Ba4GeP4 in P-43n
functional: r2SCAN+rVV10
unit cell volume (72 atoms): 2246 Å³

HgIn14Ge6S28 in P-1
functional: r2SCANh
unit cell volume: 1131 Å³
number of formula units Z: 1

ScRh2Be in Fm-3m
functional: DFT (r2SCAN)
unit-cell volume (Z = 4): 218.6 Å³

MgZn4Se5 in I4/mmm
functional: DFT-PBEsol
unit cell volume: 374.5 Å³
number of formula units Z: 2

RuFeTe4 in P2/m
functional: PBEsol+U
unit cell volume (Z = 1): 132.9 Å³

Rh2Bi2SeS in P2_1
functional: DFT (r2SCAN)
cell volume (12 atoms): 245.8 Å³
volume per atom: 20.48 Å³

CdSiBi2 in I-42d
functional: OFR2
cell volume V: 527.4 Å³
number of atoms in the cell: 16

In2GaAlO6 in R3
functional: SevenNet-l3i5+D3(BJ) (machine-learned potential)
unit-cell volume (hexagonal axes): 324.2 Å³
number of formula units Z: 3